When tetragonal Co1 Sn2 [I4/mcm] is calculated with PBEsol+DMFT, the Sommerfeld coefficient is 5.004 mJ/(mol K²).
When ZrPdSn (AgAsMg type, F-43m) is measured, the density is 8.32 g/cm³ (powder, X-ray density). We ran r2SCAN on ZrPdSn [Pnma] and found that its energy above the convex hull is 139 meV/atom, its cohesive energy of the solid is 5.07 eV per atom, its density of states at the Fermi level is 0.12 per eV per atom, its γ_band is 0.87 mJ/(mol K²), its density ρ is 8.84 g/cm3 and its formation energy per atom including spin-orbit coupling is -0.723 eV per atom.